Simulation summary

Compound  Symmetry  Case  Method  Remark  Result
NbCuIn2  P4/mmm, No. 123  -  DFT (r2SCAN)  -  average net Bader charge per Nb atom 0.68 e; average net Bader charge per Cu atom -0.40 e; average net Bader charge per In atom -0.14 e
wurtzite BeS  -  at 4.5 GPa  DFT (r2SCAN)  without LO-TO splitting  ω_max(Γ) 635 cm⁻¹
C5H5NS  P21/c, No. 14  -  hybrid DFT (HSE06)  -  theoretical energy gap 3.26 eV
WPt2  Cmcm, No. 63  -  SevenNet-0 (machine-learned potential)  -  atomic volume 15.6 Å3/atom
Mg4PtZn2  R-3m, No. 166  -  DFT (r2SCAN)  -  CIE L* 89; color coordinate a* -1; yellowness (b*) 2; CIELAB chroma 2
Ag5(PO4)Se  P4/nmm, No. 129  antisite O on the Se sublattice (O_Se)  r2SCAN with HSE06 band edges  -  unpaired electron count at charge 0 0.00; unpaired electron count at charge -1 1
Ba2ZnAmO6  Fm-3m, No. 225  -  hybrid DFT (HSE06)  -  theoretical direct gap E_g^dir 2.30 eV
CaFe4O6  Cmcm, No. 63  -  r2SCAN+U  -  iron 3d occupation number per atom 5.9; normalized first moment of the occupied Fe 3d projected density of states about the VBM -5.30 eV; oxygen 2p occupation number per atom 5.2; normalized first moment of the occupied O 2p projected density of states about the VBM -4.22 eV
PbZnF6  R-3, No. 148  -  r2SCAN+rVV10  -  G 25 GPa; Young's modulus 61 GPa
C12H26Cl2N2O2  P-1, No. 2  -  r2SCAN+rVV10  -  E above hull 115 meV per atom; atomisation energy per atom 4.22 eV per atom; ρ 1.41 g cm⁻³
Sr2NbO3N  Cmcm  electrons  r2SCAN + SOC  The undoped crystal's own electrons and holes change the coefficient by 10 μV/K or more up to 10¹⁸ per cm³ at 900 K, and the second set's often at heavier doping and lower temperature too. Those values hang on the gap, and on giving electrons and holes the same relaxation time. r2SCAN usually makes a gap too narrow. HSE06 gives these bands a gap of 1.52 eV  absolute Seebeck coefficient S(T = 300 K) at doping level N = 1e+18 cm⁻³ -477 uV/K; absolute Seebeck coefficient S(T = 300 K) at doping level N = 1e+19 cm⁻³ -279 uV/K; absolute Seebeck coefficient S(T = 300 K) at doping level N = 1e+20 cm⁻³ -91 uV/K
KLiCu2Br4  I222, No. 23  -  DFT-LDA  -  average ε_∞ 3.629; directionally averaged long-wavelength refractive index 1.905